DFT results

Calculations on Hg16Cd15PdO16Se16 (P1) with r2SCAN meta-GGA yield a modulus of rigidity of 13 GPa and a Young's modulus of 37 GPa.